DFT results

CsVTe2 (C2/c)
functional: r2SCAN
unit cell volume (16 atoms): 663.9 Å³

LaZr<sub>3</sub>N<sub>4</sub> (Cmmm)
functional: r2SCAN
unit cell volume: 214.4 Å³
number of atoms in the cell: 16